First-principles data

MgO [Fm-3m] | DFT-PBE | unit cell volume (Z = 4): 76.94 Å³
orthorhombic PdS2 | rev-vdW-DF2 | unit cell volume (12 atoms): 227.4 Å³